We ran r²SCAN on Sc4AgZn5 (P4/mmm) and found that its unit cell volume is 178.1 Å³, its number of formula units Z is 1 and its volume per atom is 17.81 Å³. When GaAl2PSb2 (Imm2, No. 44) is calculated with HSE, the volume of the conventional unit cell (12 atoms) is 312.1 Å³ and the volume per atom is 26.01 Å³. When theta-Al2O3 is calculated with MS-B86bl, the unit-cell volume is 191.9 Å³ and the number of atoms in the cell is 20. We ran LAK on BaCaTi2O6 (Cmcm, No. 63) and found that its volume of the conventional unit cell is 496.2 Å³ and its number of atoms in the cell is 40. We ran GGA-PBEsol on TaTiSi4 (F222) and found that its cell volume (24 atoms) is 338.6 Å³. We ran MACE-MPA-0 (machine-learned potential) on CsKCdO2 (C2/m, No. 12) and found that its conventional cell volume (Z = 4) is 493.9 Å³. When LaCo2SiGe (I4mm) is calculated with HSE, the conventional cell volume (Z = 2) is 162.5 Å³. We ran r²SCAN on CsCl-type ScCu and found that its unit cell volume (Z = 1) is 34.06 Å³. We ran LDA on InCl (Cmcm, No. 63) and found that its unit-cell volume (8 atoms) is 209.2 Å³. We ran GGA-PBEsol on scrutinyite-type SnO2 and found that its unit-cell volume is 143.2 Å³ and its number of formula units Z is 4. We ran r²SCAN on GdO (P21/m, No. 11) and found that its unit cell volume (4 atoms) is 88.32 Å³ and its volume per atom is 22.08 Å³. When scheelite-type PbWO4 is calculated with r²SCAN, the conventional cell volume (Z = 4) is 362.2 Å³. When BiSnSbTe4 (R3m, No. 160) is calculated with optPBE-vdW, the cell volume V (hexagonal axes, 21 atoms) is 734.5 Å³. When AgGa2PSe2 (I-4m2, No. 119) is calculated with vdW-DF-cx, the unit cell volume is 285.7 Å³ and the number of formula units Z is 2. We ran GGA-PBE on CdZnSSe (Pmm2, No. 25) and found that its unit cell volume is 98.34 Å³ and its number of atoms in the cell is 4. When BeP2 (C2/c, No. 15) is calculated with HISS, the volume of the unit cell is 746.6 Å³ and the number of atoms in the cell is 48. We ran SevenNet-l3i5 (machine-learned potential) on Tl2NiBr4 (P4/mmm, No. 123) and found that its cell volume V (7 atoms) is 258.2 Å³. When Pt3PdS8 (R-3m, No. 166) is calculated with r²SCAN+D3(BJ), the volume of the conventional unit cell (hexagonal axes, Z = 3) is 705.5 Å³. We ran PET-OMAD-S (machine-learned potential) on Cd3Mg2Te5 (R3m, No. 160) and found that its unit-cell volume (hexagonal axes) is 1016 Å³, its number of formula units Z is 3 and its volume per atom is 33.88 Å³. We ran LDA on InAlSbAs (P3m1, No. 156) and found that its unit cell volume is 111.6 Å³ and its number of formula units Z is 1. When Zn5S3TeSe (P1, No. 1) is calculated with SOGGA11, the unit cell volume is 225.0 Å³ and the number of formula units Z is 1. When O (I4/mmm, No. 139) is calculated with BEEF-vdW, the unit cell volume (4 atoms) is 48.19 Å³. We ran r²SCAN+rVV10 on La3Co2O7 (I4/mmm, No. 139) (remark: doubtful) and found that its cell volume (Z = 2) is 289.1 Å³. When Sr6AlGaO2 (Fm-3m, No. 225) is calculated with OFR2, the unit cell volume is 1068 Å³ and the number of atoms in the cell is 40. When Na5Te3 (Fmmm, No. 69) is calculated with r²SCAN+rVV10, the volume of the unit cell (64 atoms) is 2109 Å³. We ran r²SCAN+U on CaV2O4 (P21, No. 4) and found that its conventional cell volume (14 atoms) is 167.4 Å³. We ran MACE-MPA-0 (machine-learned potential) on Fe3BiO8 (R-3m, No. 166) (remark: doubtful: it relaxed to a cell whose proportions differ from the given one's by over 8%) and found that its unit-cell volume (hexagonal axes, 36 atoms) is 508.2 Å³ and its volume per atom is 14.12 Å³. We ran PET-OMat-S (machine-learned potential) on Sn4SSe2Te (Pmm2, No. 25) and found that its unit cell volume (8 atoms) is 231.5 Å³. When TmNiP (F-43m, No. 216) is calculated with GGA-PBEsol, the unit-cell volume is 200.5 Å³ and the number of atoms in the cell is 12. When Al (I4/mmm, No. 139) is calculated with PET-MAD-S 1.6 (machine-learned potential), the volume of the unit cell (2 atoms) is 32.97 Å³. When 1T-Gd2CCl2 is calculated with rVV10, the unit cell volume (5 atoms) is 113.8 Å³ and the volume per atom is 22.75 Å³. When kesterite-type Cu2ZnSnS4 is calculated with HSE, the volume of the conventional unit cell is 323.4 Å³, the number of atoms in the cell is 16 and the volume per atom is 20.21 Å³.